Computed values

Q: What does DFT (r2SCAN) give for ZrAgZn2 (P4/mmm)?
A: The energy above the hull (EAH) is 104 meV atom⁻¹, the cohesive energy per atom is 3.05 eV per atom, the density of states at the Fermi level is 0.50 per eV per atom, the γ_bare is 4.72 mJ/(mol K²) and the ρ is 8.10 g cm⁻³.

Q: What does DFT (r2SCAN) give for Ti2Rh4Zn3 (P-3m1)?
A: The energy above the hull (EAH) is 71 meV atom⁻¹, the cohesive energy per atom is 4.65 eV per atom, the density of states at the Fermi level is 0.41 per eV per atom, the γ_bare is 8.64 mJ/(mol K²) and the ρ is 9.33 g cm⁻³.

Q: What does DFT (r2SCAN) give for La8Ru3Rh2 (C2/m)?
A: The energy above the hull (EAH) is 49 meV atom⁻¹, the cohesive energy per atom is 5.13 eV per atom, the density of states at the Fermi level is 0.33 per eV per atom, the γ_bare is 10.0 mJ/(mol K²) and the ρ is 6.91 g cm⁻³.

Task: estimate the DFT (r2SCAN) result for BaCaAu2 (P6_3/mmc).
Answer: energy above the hull (EAH) 77 meV atom⁻¹, cohesive energy per atom 3.49 eV per atom, density of states at the Fermi level 0.40 per eV per atom, γ_bare 3.76 mJ/(mol K²), ρ 7.86 g cm⁻³ and formation enthalpy with spin-orbit coupling -0.735 eV per atom

Q: What does DFT (r2SCAN) give for Sr3Pd4Al7 (C2/m)?
A: The energy above the hull (EAH) is 78 meV atom⁻¹, the cohesive energy per atom is 3.98 eV per atom, the density of states at the Fermi level is 0.41 per eV per atom, the γ_bare is 13.7 mJ/(mol K²) and the ρ is 4.91 g cm⁻³.

Task: estimate the DFT (r2SCAN) result for Hf2NiSi2 (C2/m).
Answer: energy above the hull (EAH) 0.0 meV atom⁻¹, cohesive energy per atom 6.24 eV per atom, density of states at the Fermi level 0.56 per eV per atom, γ_bare 6.55 mJ/(mol K²), ρ 10.14 g cm⁻³ and formation enthalpy with spin-orbit coupling -0.899 eV per atom

Q: What does DFT (r2SCAN) give for MgNiRh2N (P4/mmm)?
A: The energy above the hull (EAH) is 99 meV atom⁻¹, the cohesive energy per atom is 4.62 eV per atom, the density of states at the Fermi level is 0.61 per eV per atom, the γ_bare is 7.15 mJ/(mol K²) and the ρ is 8.15 g cm⁻³.

Q: What does r2SCAN+rVV10 give for NaSnSb (P6_3mc)?
A: The energy above the hull (EAH) is 0.0 meV atom⁻¹, the cohesive energy per atom is 2.77 eV per atom, the density of states at the Fermi level is 0.03 per eV per atom, the γ_bare is 0.18 mJ/(mol K²), the ρ is 4.68 g cm⁻³ and the formation enthalpy with spin-orbit coupling is -0.308 eV per atom.

Task: estimate the DFT (r2SCAN) result for Ca2Ni3B6 (Cmmm).
Answer: energy above the hull (EAH) 81 meV atom⁻¹, cohesive energy per atom 5.38 eV per atom, density of states at the Fermi level 0.26 per eV per atom, γ_bare 6.8 mJ/(mol K²) and ρ 4.63 g cm⁻³

Q: What does DFT (r2SCAN) give for Hf3TiAs4 (P3m1)?
A: The energy above the hull (EAH) is 1 meV atom⁻¹, the cohesive energy per atom is 5.53 eV per atom, the density of states at the Fermi level is 0.34 per eV per atom, the γ_bare is 6.48 mJ/(mol K²), the ρ is 9.56 g cm⁻³ and the formation enthalpy with spin-orbit coupling is -1.127 eV per atom.

Task: estimate the DFT (r2SCAN) result for RhSnIrO6 (P4_2nm).
Answer: energy above the hull (EAH) 69 meV atom⁻¹, cohesive energy per atom 4.86 eV per atom, density of states at the Fermi level 0.15 per eV per atom, γ_bare 3.24 mJ/(mol K²), ρ 8.47 g cm⁻³ and formation enthalpy with spin-orbit coupling -1.220 eV per atom

Q: What does DFT (r2SCAN) give for MgPd4Ga2 (Cc)?
A: The energy above the hull (EAH) is 76 meV atom⁻¹, the cohesive energy per atom is 4.01 eV per atom, the density of states at the Fermi level is 0.29 per eV per atom, the γ_bare is 4.76 mJ/(mol K²) and the ρ is 9.14 g cm⁻³.

Q: What does DFT (r2SCAN) give for AgHf4N3 (R-3m)?
A: The energy above the hull (EAH) is 70 meV atom⁻¹, the cohesive energy per atom is 6.75 eV per atom, the density of states at the Fermi level is 0.21 per eV per atom, the γ_bare is 4.00 mJ/(mol K²), the ρ is 12.98 g cm⁻³ and the formation enthalpy with spin-orbit coupling is -1.412 eV per atom.

Q: What does DFT (r2SCAN) give for PdAu2Sn2 (C2/c)?
A: The energy above the hull (EAH) is 89 meV atom⁻¹, the cohesive energy per atom is 3.67 eV per atom, the density of states at the Fermi level is 0.31 per eV per atom, the γ_bare is 3.70 mJ/(mol K²), the ρ is 12.29 g cm⁻³ and the formation enthalpy with spin-orbit coupling is -0.169 eV per atom.

Task: estimate the DFT (r2SCAN) result for LaYGe3 (Cmcm).
Answer: energy above the hull (EAH) 43 meV atom⁻¹, cohesive energy per atom 4.76 eV per atom, density of states at the Fermi level 0.60 per eV per atom, γ_bare 7.15 mJ/(mol K²) and ρ 6.27 g cm⁻³

Q: What does r2SCAN+rVV10 give for TaMoTe4 (Pmn21)?
A: The energy above the hull (EAH) is 6 meV atom⁻¹, the cohesive energy per atom is 4.42 eV per atom, the density of states at the Fermi level is 0.38 per eV per atom, the γ_bare is 5.34 mJ/(mol K²), the ρ is 8.36 g cm⁻³ and the formation enthalpy with spin-orbit coupling is -0.359 eV per atom.

Q: What does r2SCAN+rVV10 give for Sr2SnAs2 (P4/mbm)?
A: The energy above the hull (EAH) is 133 meV atom⁻¹, the cohesive energy per atom is 3.64 eV per atom, the density of states at the Fermi level is 0.43 per eV per atom, the γ_bare is 5.10 mJ/(mol K²), the ρ is 5.37 g cm⁻³ and the formation enthalpy with spin-orbit coupling is -0.947 eV per atom.

Task: estimate the DFT (r2SCAN) result for Sc4SnBiO (Cmcm).
Answer: energy above the hull (EAH) 85 meV atom⁻¹, cohesive energy per atom 4.89 eV per atom, density of states at the Fermi level 0.57 per eV per atom, γ_bare 9.38 mJ/(mol K²), ρ 6.02 g cm⁻³ and formation enthalpy with spin-orbit coupling -1.378 eV per atom

Task: estimate the DFT (r2SCAN) result for ErRh3Si2 (P6/mmm).
Answer: energy above the hull (EAH) 55 meV atom⁻¹, density of states at the Fermi level 0.25 per eV per atom, γ_bare 3.48 mJ/(mol K²) and ρ 9.38 g cm⁻³

Q: What does DFT (r2SCAN) give for Hf2Rh2Al (Immm)?
A: The energy above the hull (EAH) is 79 meV atom⁻¹, the cohesive energy per atom is 6.29 eV per atom, the density of states at the Fermi level is 0.69 per eV per atom, the γ_bare is 8.15 mJ/(mol K²), the ρ is 11.23 g cm⁻³ and the formation enthalpy with spin-orbit coupling is -0.849 eV per atom.

Task: estimate the DFT (r2SCAN) result for Sc3Pd2Al (P4/mmm).
Answer: energy above the hull (EAH) 22 meV atom⁻¹, cohesive energy per atom 4.74 eV per atom, density of states at the Fermi level 0.68 per eV per atom, γ_bare 9.60 mJ/(mol K²) and ρ 5.63 g cm⁻³

Task: estimate the r2SCAN+rVV10 result for Hg2NbCl5 (I4mm).
Answer: energy above the hull (EAH) 77 meV atom⁻¹, cohesive energy per atom 2.97 eV per atom, density of states at the Fermi level 0.23 per eV per atom, γ_bare 4.40 mJ/(mol K²), ρ 4.93 g cm⁻³ and formation enthalpy with spin-orbit coupling -1.110 eV per atom

Q: What does DFT (r2SCAN) give for Nb6RhC4 (Cmcm)?
A: The energy above the hull (EAH) is 31 meV atom⁻¹, the cohesive energy per atom is 7.40 eV per atom, the density of states at the Fermi level is 0.40 per eV per atom, the γ_bare is 10.3 mJ/(mol K²) and the ρ is 8.22 g cm⁻³.

Task: estimate the DFT (r2SCAN) result for Sr2Pt4Sn3As (P-4m2).
Answer: energy above the hull (EAH) 82 meV atom⁻¹, cohesive energy per atom 4.72 eV per atom, density of states at the Fermi level 0.43 per eV per atom, γ_bare 10.2 mJ/(mol K²), ρ 10.19 g cm⁻³ and formation enthalpy with spin-orbit coupling -0.792 eV per atom